| Crystal | Space group | Case | Functional | Result | experiment |
|---|---|---|---|---|---|
| monoclinic Zr₂Ti₂C₃ | C2/m, No. 12 | - | r2SCAN | lattice vibrational entropy at 50 K 2.8 J/(mol K); lattice vibrational entropy at 100 K 20.3 J/(mol K); lattice vibrational entropy at 200 K 70.0 J/(mol K); lattice vibrational entropy at 298 K 116.9 J/(mol K); lattice vibrational entropy at 600 K 221.2 J/(mol K); lattice vibrational entropy at 1000 K 305.9 J/(mol K) | - |
| cubic AgMnCr₄S₈ | F4̄3m, No. 216 | - | r2SCAN | constant-volume heat capacity at 50 K 57 J/(mol K); constant-volume heat capacity at 100 K 161 J/(mol K); constant-volume heat capacity at 200 K 274 J/(mol K); constant-volume heat capacity at 298 K 312 J/(mol K); constant-volume heat capacity at 600 K 339 J/(mol K); constant-volume heat capacity at 1000 K 346 J/(mol K) | - |
| orthorhombic Ca₅YGa₆ | Immm, No. 71 | - | r2SCAN | energy above the convex hull 62 meV/atom; cohesive energy Ec 3.14 eV/atom; DOS at the Fermi level 0.45 per eV per atom; Sommerfeld parameter γ from the bare DOS at EF 12.7 mJ/(mol K²); ρ 4.09 g/cm^3 | - |
| rhombohedral V₂WNb₂ | R3̄m, No. 166 | on the lattice of V2WMn2 | PBEsol+DMFT | electronic specific-heat coefficient γ 12.855 mJ/(mol K²) | - |
| trigonal Ba₂Hf₆N₉ | P3̄1m, No. 162 | - | r2SCAN, harmonic, at constant volume | constant-volume heat capacity at 298 K (r2SCAN, harmonic approximation) 335 J/(mol K) | - |
| monoclinic CH₅ClNO₃PZn | P2₁/c, No. 14 | - | r2SCAN+rVV10 | lattice vibrational entropy at 50 K 21 J/(mol K); lattice vibrational entropy at 100 K 60 J/(mol K); lattice vibrational entropy at 200 K 131 J/(mol K); lattice vibrational entropy at 298 K 188 J/(mol K); lattice vibrational entropy at 600 K 321 J/(mol K); lattice vibrational entropy at 1000 K 446 J/(mol K) | - |
| tetragonal Mg₆ZnCrO₈ | P4/mmm, No. 123 | - | r2SCAN+U | energy above the convex hull 108 meV/atom; DOS at the Fermi level 0.06 per eV per atom; Sommerfeld parameter γ from the bare DOS at EF 2.2 mJ/(mol K²); ρ 4.26 g/cm^3 | - |
| HfTi2N | Cmmm | - | r2SCAN+DMFT at 600 K with a fixed double counting | magnetic-ion character at the poorer band edge in DMFT, set to 0 if gapless or if a wide band determines the gap 0.00 %; electronic heat capacity coefficient by DMFT 3.64 mJ/(mol K²) | - |
| Cs2PdI6 | Fm-3m | - | r2SCAN+rVV10 | constant-volume heat capacity at 50 K 153.0 J/(mol K); constant-volume heat capacity at 100 K 198.0 J/(mol K); constant-volume heat capacity at 200 K 216.9 J/(mol K); constant-volume heat capacity at 298 K 220.5 J/(mol K); constant-volume heat capacity at 600 K 223.2 J/(mol K); constant-volume heat capacity at 1000 K 224.1 J/(mol K) | - |
| chlorosodalite (Na₄Al₃Si₃O₁₂Cl) | - | - | r2SCAN | constant-volume heat capacity at 50 K 67 J/(mol K); constant-volume heat capacity at 100 K 175 J/(mol K); constant-volume heat capacity at 200 K 310 J/(mol K); constant-volume heat capacity at 298 K 393 J/(mol K); constant-volume heat capacity at 600 K 506 J/(mol K); constant-volume heat capacity at 1000 K 545 J/(mol K) | heat capacity = 806.87 J/(mol K) for Na8Al6Si6O24Cl2 (sodalite, 298.15 K) |
| Y2RhSi3 | Fmmm | - | r2SCAN | energy above the convex hull 5 meV/atom; cohesive energy Ec 5.61 eV/atom; DOS at the Fermi level 0.22 per eV per atom; Sommerfeld parameter γ from the bare DOS at EF 3.06 mJ/(mol K²); ρ 5.24 g/cm^3 | - |
| cubic Y₃Au₃Sb₄ | I4̄3d, No. 220 | - | r2SCAN | constant-volume heat capacity at 50 K 120 J/(mol K); constant-volume heat capacity at 100 K 200 J/(mol K); constant-volume heat capacity at 200 K 235 J/(mol K); constant-volume heat capacity at 298 K 243 J/(mol K); constant-volume heat capacity at 600 K 248 J/(mol K); constant-volume heat capacity at 1000 K 249 J/(mol K) | - |
| monoclinic ordered Hf₀.₅Zr₀.₅V₅ | C2/m, No. 12 | +1.6% biaxial strain in the (001) plane | PBEsol+DMFT | electronic specific-heat coefficient γ 36.018 mJ/(mol K²) | - |
| tetragonal YAuGa₃ | I4mm, No. 107 | - | r2SCAN | energy above the convex hull 0.0 meV/atom; cohesive energy Ec 3.83 eV/atom; DOS at the Fermi level 0.17 per eV per atom; Sommerfeld parameter γ from the bare DOS at EF 2.05 mJ/(mol K²); ρ 8.60 g/cm^3; spin-orbit-corrected formation energy per atom -0.631 eV/atom | - |
| Hf2Ti2Al3 | P6/mmm | - | PBEsol+DMFT | electronic specific-heat coefficient γ 9.751 mJ/(mol K²) | - |
| cubic ZrFe₄Au | F4̄3m, No. 216 | - | PBEsol+DMFT | electronic specific-heat coefficient γ 191.16 mJ/(mol K²) | - |
| crystalline Cu₂Sb | - | - | r2SCAN | volume change vs. the unreacted elements -11.1 %; ΔHf 8.58 kJ/mol; E_hull (compound itself excluded from the hull) 8.7 kJ/mol | - |
| tetragonal SrRuO₄ | I4₁/a, No. 88 | - | harmonic phonons (r2SCAN+U, with PBEsol+U's Born charges) | r2SCAN+U top-to-bottom frequency ratio of the first phonon gap (1 if gapless) 1.99; zero-point energy (r2SCAN+U) 60.0 meV/atom; vibrational entropy at 298 K (r2SCAN+U) 152.4 J/(mol K); r2SCAN+U harmonic constant-volume heat capacity at 298 K 118.2 J/(mol K) | - |
| monoclinic Ba₂N₂F | C2/c, No. 15 | - | r2SCAN | lattice vibrational entropy at 50 K 20.5 J/(mol K); lattice vibrational entropy at 100 K 56.5 J/(mol K); lattice vibrational entropy at 200 K 113.5 J/(mol K); lattice vibrational entropy at 298 K 154.0 J/(mol K); lattice vibrational entropy at 600 K 232.5 J/(mol K); lattice vibrational entropy at 1000 K 294.0 J/(mol K) | - |
| V3MoSe2Te6 | P3m1 | on the lattice of W3MoSe2Te6 | PBEsol+DMFT | electronic specific-heat coefficient γ 56.02 mJ/(mol K²) | - |
| FeSN | Pmn21 | - | PBEsol+DMFT | electronic specific-heat coefficient γ 44.13 mJ/(mol K²) | - |
| orthorhombic Mg₃Pd₃In₂ | Immm, No. 71 | - | r2SCAN | energy above the convex hull 42 meV/atom; cohesive energy Ec 3.33 eV/atom; DOS at the Fermi level 0.32 per eV per atom; Sommerfeld parameter γ from the bare DOS at EF 6.00 mJ/(mol K²); ρ 6.94 g/cm^3 | - |
| monoclinic Sc₂MoAl₂Ga | C2/m, No. 12 | - | PBEsol+DMFT | electronic specific-heat coefficient γ 12.828 mJ/(mol K²) | - |
| monoclinic Mg₃AgGa | C2/m, No. 12 | - | r2SCAN | energy above the convex hull 61 meV/atom; cohesive energy Ec 2.28 eV/atom; DOS at the Fermi level 0.33 per eV per atom; Sommerfeld parameter γ from the bare DOS at EF 3.85 mJ/(mol K²); ρ 4.33 g/cm^3 | - |
| minyulite (KAl₂(PO₄)₂F·4H₂O) | - | - | r2SCAN+rVV10 | constant-volume heat capacity at 50 K 42 J/(mol K); constant-volume heat capacity at 100 K 122 J/(mol K); constant-volume heat capacity at 200 K 255 J/(mol K); constant-volume heat capacity at 298 K 343 J/(mol K); constant-volume heat capacity at 600 K 481 J/(mol K); constant-volume heat capacity at 1000 K 551 J/(mol K) | - |
| tetragonal La₅ScMg₂ | I4/mmm, No. 139 | - | r2SCAN | energy above the convex hull 94 meV/atom; cohesive energy Ec 3.37 eV/atom; DOS at the Fermi level 1.19 per eV per atom; Sommerfeld parameter γ from the bare DOS at EF 22.48 mJ/(mol K²); ρ 4.99 g/cm^3 | - |
| ordered lithium ferrite (LiFe₅O₈) | - | - | r2SCAN+U | constant-volume heat capacity at 50 K 21 J/(mol K); constant-volume heat capacity at 100 K 88 J/(mol K); constant-volume heat capacity at 200 K 204 J/(mol K); constant-volume heat capacity at 298 K 265 J/(mol K); constant-volume heat capacity at 600 K 323 J/(mol K); constant-volume heat capacity at 1000 K 340 J/(mol K) | - |
| hexagonal Zr₅Si₃Sb | P6₃/mcm, No. 193 | - | r2SCAN | energy above the convex hull 214 meV/atom; cohesive energy Ec 5.73 eV/atom; DOS at the Fermi level 0.34 per eV per atom; Sommerfeld parameter γ from the bare DOS at EF 7.20 mJ/(mol K²); ρ 6.25 g/cm^3; spin-orbit-corrected formation energy per atom -0.726 eV/atom | - |
| monoclinic SrMg₁₁Cu | C2/m, No. 12 | - | r2SCAN | energy above the convex hull 30 meV/atom; cohesive energy Ec 1.92 eV/atom; DOS at the Fermi level 0.48 per eV per atom; Sommerfeld parameter γ from the bare DOS at EF 14.7 mJ/(mol K²); ρ 2.29 g/cm^3 | - |
| monoclinic La₂Mg₃Ga₂ | C2/m, No. 12 | - | r2SCAN | energy above the convex hull 83 meV/atom; cohesive energy Ec 3.06 eV/atom; DOS at the Fermi level 0.54 per eV per atom; Sommerfeld parameter γ from the bare DOS at EF 8.96 mJ/(mol K²); ρ 4.56 g/cm^3 | - |
| trigonal scandium(III) sulfide (Sc₂S₃) | P3̄m1, No. 164 | - | r2SCAN+rVV10 | lattice vibrational entropy at 50 K 8.0 J/(mol K); lattice vibrational entropy at 100 K 34.0 J/(mol K); lattice vibrational entropy at 200 K 88.5 J/(mol K); lattice vibrational entropy at 298 K 130.5 J/(mol K); lattice vibrational entropy at 600 K 212.5 J/(mol K); lattice vibrational entropy at 1000 K 275.0 J/(mol K) | Sc2S3 (Fddd): standard entropy = 29.5 cal/(mol K) (298 K) |
| monoclinic GaAl₂As₃ | Cc, No. 9 | - | r2SCAN | lattice vibrational entropy at 50 K 15.6 J/(mol K); lattice vibrational entropy at 100 K 52.2 J/(mol K); lattice vibrational entropy at 200 K 120.0 J/(mol K); lattice vibrational entropy at 298 K 171.0 J/(mol K); lattice vibrational entropy at 600 K 269.4 J/(mol K); lattice vibrational entropy at 1000 K 344.4 J/(mol K) | - |